Simulation summary

AlSiTe in No. 166; r2SCAN+rVV10; calculated electronic band gap of a single layer: 1.75 eV; calculated minimum direct band gap of the monolayer: 2.11 eV; calculated monolayer bandgap with SOC: 1.72 eV